formula; space group; system; theory; remark; result; experiment
Fe3ZnGe2; P6/mmm; -; PBEsol+DMFT; -; Sommerfeld constant 104.64 mJ/(mol K²); -
TiHf2Te6; P-3m1, No. 164; -1% biaxial strain in the (0001) plane; PBEsol+DMFT; -; Sommerfeld constant 7.650 mJ/(mol K²); -
TaPu2Ca3N6; C2/m, No. 12; -; r2SCAN; -; "hull distance 19 meV/atom; cohesive energy per atom 5.59 eV atom⁻¹; Fermi-level density of states 0.34 per eV per atom; unrenormalised electronic heat capacity coefficient 9.5 mJ/(mol K²); crystal density 8.58 g/cm3; SOC-corrected formation energy -1.486 eV atom⁻¹"; -
Sn4Pt2Ir; R-3m, No. 166; -; r2SCAN; -; "hull distance 50 meV/atom; cohesive energy per atom 4.93 eV atom⁻¹; Fermi-level density of states 0.33 per eV per atom; unrenormalised electronic heat capacity coefficient 5.39 mJ/(mol K²); crystal density 11.93 g/cm3; SOC-corrected formation energy -0.398 eV atom⁻¹"; -
Ca2BaF6; C2/m, No. 12; -; r2SCAN; -; "Cv (T = 50 K) 52.2 J/(mol K); Cv (T = 100 K) 112.5 J/(mol K); Cv (T = 200 K) 177.3 J/(mol K); Cv (T = 298 K) 200.7 J/(mol K); Cv (T = 600 K) 217.8 J/(mol K); Cv (T = 1000 K) 222.3 J/(mol K)"; -
CoW; Pmma, No. 51; -; PBEsol+DMFT; -; Sommerfeld constant 4.626 mJ/(mol K²); -
pure Ni3Sn4; -; -; r2SCAN; -; "(V_compound − V_elements)/V_elements -12.47 %; formation energy -165.48 kJ/mol; energy relative to competing phases -7.56 kJ/mol"; -
SbTe2; P-3m1, No. 164; -; r2SCAN+rVV10; -; "hull distance 64 meV/atom; cohesive energy per atom 2.64 eV atom⁻¹; Fermi-level density of states 0.68 per eV per atom; unrenormalised electronic heat capacity coefficient 4.80 mJ/(mol K²); crystal density 6.56 g/cm3; SOC-corrected formation energy -0.042 eV atom⁻¹"; -
Ga2Mn2Si; P-3m1, No. 164; -; PBEsol+DMFT; -; Sommerfeld constant 81.05 mJ/(mol K²); -
sodium aluminum dioxide (NaAlO2); I-42d, No. 122; -; r2SCAN+rVV10, harmonic; -; "r2SCAN ratio of the top to the bottom of the first phonon gap (1 if gapless) 1.1; zero-point energy (ZPE) calculated with r2SCAN 75.9 meV/atom; S_vib(298 K, r2SCAN) 70.8 J/(mol K)"; NaAlO2 (Pna21): standard entropy 70.42 J/(mol K)
Rh3NiCa2Sb4; P-4m2, No. 115; -; r2SCAN; -; "hull distance 62 meV/atom; cohesive energy per atom 4.20 eV atom⁻¹; Fermi-level density of states 0.55 per eV per atom; unrenormalised electronic heat capacity coefficient 12.9 mJ/(mol K²); crystal density 7.36 g/cm3; SOC-corrected formation energy -0.658 eV atom⁻¹"; -
Ni2La2Si; Immm, No. 71; -; r2SCAN+rVV10, harmonic; -; "r2SCAN ratio of the top to the bottom of the first phonon gap (1 if gapless) 1.04; zero-point energy (ZPE) calculated with r2SCAN 24.8 meV/atom; S_vib(298 K, r2SCAN) 201.0 J/(mol K)"; -
a-As0.3S0.26Ge0.24Se0.2; -; -; r2SCAN+rVV10; a learned potential made the glass; "S_vib at T = 300 K 4.31 k_B per atom; zero-point energy 33.4 meV/atom"; -
Ba2Cu4GeSb3; P-4m2; -; r2SCAN; -; "hull distance 24 meV/atom; cohesive energy per atom 3.62 eV atom⁻¹; Fermi-level density of states 0.33 per eV per atom; unrenormalised electronic heat capacity coefficient 7.8 mJ/(mol K²); crystal density 7.08 g/cm3; SOC-corrected formation energy -0.503 eV atom⁻¹"; -
Ru2O5; C2/c, No. 15; -; a learned potential, harmonic, at constant volume, without any electrons' part, on a structure that the potential relaxed and DFT didn't; -; lattice specific heat C_v at 298 K (harmonic phonons, ML potential) 126.0 J/(mol K); -
MgCN2; R-3m; -; r2SCAN+rVV10, harmonic, at constant volume; -; C_v (r2SCAN, harmonic, T = 298 K) 63.6 J/(mol K); -